First-principles data

| Crystal | Symmetry | Method | Mean atomic volume [A^3/atom] |
|---|---|---|---|
| H₂LiP | Imm2, #44 | r²SCAN+rVV10 | 14 |